Calculations on half-Heusler NbIrGe with DFT (PBEsol) yield a formation energy of -0.6 eV/atom. Calculations on C12H7Br2N [P21] with r²SCAN+rVV10 yield a formation energy of 0.0 eV/atom.